DFT results

With r2SCAN, we obtain for Pt2RhAl (Fmmm, orthorhombic) a resistivity × MFP, worst axis of 16.4 ×10⁻¹⁶ Ω m². Calculations on La6AuIn (I4/mmm, tetragonal) with r2SCAN yield a resistivity × MFP, worst axis of 25.2 ×10⁻¹⁶ Ω m². Calculations on Hf2Nb4In3C3 (C2/c, monoclinic) with r2SCAN yield a resistivity × MFP, worst axis of 42.6 ×10⁻¹⁶ Ω m². With r²SCAN+U, we obtain for Ce2PuO4Te (P4/mmm, tetragonal) a resistivity × MFP, worst axis of 339 ×10⁻¹⁶ Ω m² and a degree of transport spin polarisation of 100 %. With r2SCAN, we obtain for Y2VZnN (P4/mmm, tetragonal) a resistivity × MFP, worst axis of 35.8 ×10⁻¹⁶ Ω m² and a degree of transport spin polarisation of -23 %. Calculations on Y6Rh2AuTe3 (C2/m) with r²SCAN+rVV10 yield a resistivity × MFP, worst axis of 31.6 ×10⁻¹⁶ Ω m². Calculations on AgCu2TiS4 (I-42m, tetragonal) with r2SCAN yield a resistivity × MFP, worst axis of 37.9 ×10⁻¹⁶ Ω m² and a degree of transport spin polarisation of -59 %. Calculations on AgBi2TeO8 (C2/m) with r2SCAN yield a resistivity × MFP, worst axis of 51.6 ×10⁻¹⁶ Ω m². With r2SCAN, we obtain for Zr8In (I4/mmm) a resistivity × MFP, worst axis of 19.9 ×10⁻¹⁶ Ω m². Calculations on ReFeP (Pnma, orthorhombic) with r2SCAN yield a resistivity × MFP, worst axis of 98.6 ×10⁻¹⁶ Ω m². With r2SCAN, we obtain for ScPt5Ga (P4/mmm, tetragonal) a resistivity × MFP, worst axis of 17.5 ×10⁻¹⁶ Ω m². With r²SCAN+rVV10, we obtain for Y2Bi (I4/mmm, tetragonal) a resistivity × MFP, worst axis of 34.2 ×10⁻¹⁶ Ω m² and a degree of transport spin polarisation of 32 %. Calculations on ZnMnScS4 (Imma, orthorhombic) with r2SCAN yield a resistivity × MFP, worst axis of 89.7 ×10⁻¹⁶ Ω m² and a degree of transport spin polarisation of 100 %. Calculations on Ba2Mg12Ag7 (P-6) with r2SCAN yield a resistivity × MFP, worst axis of 30.8 ×10⁻¹⁶ Ω m². With r²SCAN+rVV10, we obtain for PdAuBi4 (I4/mcm, tetragonal) a resistivity × MFP, worst axis of 18.8 ×10⁻¹⁶ Ω m². Calculations on TiTaMnRu (P4mm, tetragonal) with r2SCAN yield a resistivity × MFP, worst axis of 27.4 ×10⁻¹⁶ Ω m². With r2SCAN, we obtain for Sr4IrGa3 (Pmm2, orthorhombic) a resistivity × MFP, worst axis of 42.2 ×10⁻¹⁶ Ω m². Calculations on Y3NiIr2In3 (P-62m) with r2SCAN yield a resistivity × MFP, worst axis of 26.6 ×10⁻¹⁶ Ω m². Calculations on La2Ni4InSn3 (P-4m2) with r2SCAN yield a resistivity × MFP, worst axis of 24.2 ×10⁻¹⁶ Ω m². With r²SCAN+rVV10, we obtain for La4AlSbN (Cmcm) a resistivity × MFP, worst axis of 44.0 ×10⁻¹⁶ Ω m² and a degree of transport spin polarisation of 0.0 %. Calculations on Ca3LaTe4 (I4/mmm, tetragonal) with r²SCAN+rVV10 yield a resistivity × MFP, worst axis of 42.2 ×10⁻¹⁶ Ω m². Calculations on YNi3Si2 (P63/mmc, hexagonal) with r2SCAN yield a resistivity × MFP, worst axis of 24.1 ×10⁻¹⁶ Ω m². Calculations on Ba6AgIn3 (P21/m, monoclinic) with r2SCAN yield a resistivity × MFP, worst axis of 82.6 ×10⁻¹⁶ Ω m². With r2SCAN, we obtain for Y3InAl3 (C2/m, monoclinic) a resistivity × MFP, worst axis of 36.6 ×10⁻¹⁶ Ω m² and a degree of transport spin polarisation of 34 %.